{"formula": "Fe3CrN4", "sg": "P-4m2", "case": "dilute Cu solute", "xc": "DFT (r2SCAN)", "solution energy of Cu [eV]": 1.24, "solution energy of Cu at the solubility limit [eV]": 1.24, "misfit volume of Cu [Å³]": -0.9, "change in heat of solution ΔH_sol on going from the elemental reference to saturation [eV]": 0.00}
{"formula": "W2Mo", "sg": "Cmcm", "case": "dilute Cu solute", "xc": "DFT (r2SCAN)", "solution energy of Cu [eV]": 1.28, "solution energy of Cu at the solubility limit [eV]": 1.28, "misfit volume of Cu [Å³]": -3.1, "change in heat of solution ΔH_sol on going from the elemental reference to saturation [eV]": 0.00}